Calculated properties

Within GFN1-xTB (tight binding), α-GaN ((0001) in-plane biaxial strain of -1.5%) is found to have a strain energy of 4.027 meV per atom and a mean in-plane normal stress in the tension-positive convention of -3.370 GPa.